Formula	Functional	Result
Cl–Si(NH)–O–Si–NH₂ surface dimer (ε = +2%)	Quantum ESPRESSO (PBE, equivalent core)	N 1s chemical shift -0.04 eV; Si 2p binding energy shift of the right atom 1.51 eV
surface made up of H₂N–Si–Si(O)–Cl dimers	Quantum ESPRESSO (PBE, equivalent core)	N 1s chemical shift -0.18 eV; left-atom Si 2p BE shift 0.49 eV; Si 2p binding energy shift of the right atom 1.26 eV